Simulation summary

1. TlCl in P213: r2SCAN+rVV10 theoretical density 6.67 g/cm^3, energy above the lowest-energy combination of other phases 35 meV/atom, E_coh per atom 3.01 eV per atom; vs observed: TlCl (Pm-3m): density = 7004 kg/m³ (303 K), cohesive energy = 121.7 kcal/mol
2. AlTaCN in No. 156: GGA-PBEsol (remark: without LO-TO splitting) highest phonon wavenumber at q = 0 (without LO–TO splitting) 730 cm-1